r²SCAN+rVV10 predicts that GeSbSe3 in R-3, #148 has a unit-cell volume (hexagonal axes, 30 atoms) of 804.6 Å³ and a volume per atom of 26.82 Å³. r²SCAN+rVV10 predicts that Ti4WRu3 in P4/mmm, #123 has a unit-cell volume of 117.3 Å³ and a number of formula units Z of 1. MACE-MPA-0 (machine-learned potential) predicts that colquiriite LiCaAlF6 has a unit-cell volume (18 atoms) of 218.9 Å³. MACE-MPA-0 (machine-learned potential) gives Be2C in Fm-3m a unit-cell volume (12 atoms) of 77.59 Å³.